Simulation summary

DFT (r2SCAN) run on Gd2Zn(SO4)2(TeO3)2 (P-1), (011) surface, ending in O over half a plane of S2O2, O, O and Gd, from the bulk band edges finished: surface ionization energy = 9.5 eV
r2SCAN+rVV10 run on MgHgCd2Se4 (I-42m), (110) surface, ending in MgHgSe2 over Cd2Se2, from the bulk band edges finished: surface ionization energy = 6.0 eV
DFT (r2SCAN) run on BeZnSi2P4(101) (#82), top layer half a plane of Zn, then P, from the bulk band edges finished: surface ionization energy = 5.5 eV
hybrid DFT (HSE06) run on Li2ZnSiO4 (Pmn21), (110) surface, ending in Zn over O, from the bulk band edges finished: surface ionization energy = 7.2 eV